Calculated properties

| formula | space group | method | remark | total spin moment per formula unit [μB] |
|---|---|---|---|---|
| SrCu2O4 | Ibam, no. 72 | DFT-PBEsol | - | 0.00 |
| Ca4Ti4O11 | P1, no. 1 | DFT (r2SCAN) | - | 1.98 |
| Mn3Co12Ir17B | P3m1 | DFT (r2SCAN) | the magnetic order is undecided | 0.00 |
| SrCa2Co3N3 | Pmmm, no. 47 | DFT (r2SCAN) | - | 0.00 |
| MgAgCoF6 | P-31c, no. 163 | PBE+U | - | 0.00 |
| LiTcO4 | P63mc, no. 186 | DFT-PBE | - | 0.00 |
| CrPt3Se8 | C2/m, no. 12 | rSCAN | another spin order may be lower | 2.79 |
| MoSi | P213, no. 198 | DFT (r2SCAN) | - | 0.00 |
| Ca3Ga3N5 | P-1, no. 2 | DFT (r2SCAN) | - | 0.00 |
| SrFeO2 | Cmcm | DFT-PBEsol | other calculations of this phase find no net moment | 2.67 |
| VHfS4 | C2/m, no. 12 | DFT (r2SCAN) | - | 1.01 |
| Ca2HfZrN4 | P2/m, no. 10 | DFT (r2SCAN) | - | 0.00 |
| LaAuSi | I41md, no. 109 | DFT (r2SCAN) | - | 0.00 |
| K2Cu3S3 | P-62m | DFT (r2SCAN) | - | 0.00 |
| GeS | Cmcm, no. 63 | rev-vdW-DF2 | - | 0.00 |
| Rb2KMoF6 | Fm-3m | DFT-PBE | - | 0.00 |
| LuCuAl | P-62m, no. 189 | DFT (r2SCAN) | - | 0.00 |
| Hf4NiP | I422, no. 97 | DFT (r2SCAN) | - | 0.00 |
| Fe6TeSe5 | R32 | DFT (r2SCAN) | - | 0.00 |
| Hf2VCN2 | I4mm, no. 107 | DFT-PBEsol | not the ground state | 0.47 |
| LaHf2NbN4 | P21/m | DFT (r2SCAN) | - | 0.00 |
| Y4Pt9Al24 | Amm2, no. 38 | DFT (r2SCAN) | - | 0.00 |
| rhombohedral Cr2S3 | R-3, no. 148 | DFT-PBE | - | 0.00 |
| Li4Ba2PbO6 | P21/m | DFT (r2SCAN) | - | 0.00 |
| Rh5Pt2 | I4/mmm, no. 139 | DFT (r2SCAN) | - | 0.00 |
| VW6BC2 | Cmc21 | DFT (r2SCAN) | - | 0.00 |
| hübnerite (MnWO4) | - | r²SCAN+U+rVV10 | - | 0.00 |
| HgZn2S3 | Fdd2, no. 43 | r²SCAN+rVV10 | - | 0.00 |
| Tl2SnSb2S6 | P-3, no. 147 | r²SCAN+rVV10 | - | 0.00 |
| Y3Ni6N | Cm | DFT (r2SCAN) | the magnetic order is undecided | 1.59 |
| Sn2MnTe4 | C2/m, no. 12 | TM | other calculations of this phase find no net moment | 3.68 |
| PbLaFe2O6 | Imm2, no. 44 | r²SCAN+U | - | 9.0 |